Ra₄ThO₆ in R-3c, no. 167 by DFT-r2SCAN => density 8.65 g/cm³, energy above competing phases 51 meV/atom, cohesive energy 5.57 eV/atom
4H-carborundum in P6₃mc, no. 186 by DFT-r2SCAN => compliances at 0 K (S11 + S12) 1.63 1/TPa, compliances at 0 K (S13) -0.14 1/TPa, compliances at 0 K (S33) 1.80 1/TPa
Ba2Mg2GeSi in P-6m2 by DFT-r2SCAN => shear modulus 28.8 GPa, Young's modulus 68.4 GPa, Poisson ratio 0.19, density 3.82 g/cm³, hydrostatic bulk modulus 34.8 GPa, universal anisotropy index 0.38
tetragonal rutile tin(IV) oxide, pair made of aluminum incorporated on the tin sublattice and nitrogen incorporated on the oxygen sublattice by DFT-HSE06 (remark: shallow levels aren't counted) => highest stable charge 4 e, lowest stable charge -1 e
Cu₂Ga₂Se₃S in C2, no. 5, sulfur vacancy by DD-RSH-CAM => transition level above valence band (-1/-2) 1.76 eV, transition level below conduction band (-1/-2) 0.32 eV
Ba3PtAg in Cmmm by DFT-r2SCAN => daylight through a 10 nm film 59 %, width of hyperbolic range 0.00 eV, mean interband ε2 from 800 to 2500 nm 27
C₄H₁₀N₂O₁₀Zn in C2/c, no. 15 by r²SCAN+rVV10 => rms displacement at 298 K (Zn, a) 0.138 Å, rms displacement at 298 K (Zn, b) 0.135 Å, rms displacement at 298 K (Zn, c) 0.131 Å, rms displacement at 298 K (C, a) 0.137 Å, rms displacement at 298 K (C, b) 0.153 Å, rms displacement at 298 K (C, c) 0.137 Å
V₂PdPt in P4/mmm, no. 123 by DFT-r2SCAN => shear modulus 97.9 GPa, Young's modulus 250 GPa, Poisson ratio 0.28, density 11.8 g/cm³, hydrostatic bulk modulus 187 GPa, universal anisotropy index 1.6
BiMoO₄F in C2/m, no. 12 by DFT-r2SCAN => r2SCAN gap without the coupling 3.77 eV
SrCaIrPtSn₄ in Amm2, no. 38 by r²SCAN+SOC => density of states within about 0.2 eV of the Fermi level 0.373 states/eV per atom
P₂NHF₄ in P2₁/c, no. 14 by r²SCAN+rVV10 => electron density of states mass 3.3 m_e, effective density of conduction states at 300 K 1.5e+20 per cm³, distance to the next conduction band 0.00 eV, hole mass 4.9 m_e, hole density of states mass 5.4 m_e, effective density of valence states at 300 K 3.1e+20 per cm³
RhGa₁₋ₓMgₓ (x = 0.267) in Pm-3m, no. 221, random-alloy phase by DFT-r2SCAN => mixing energy -111.3 meV/atom, interaction parameter -1.138 eV per shared site, density 9.72 g/cm³, volume above Vegard's law -1.0 %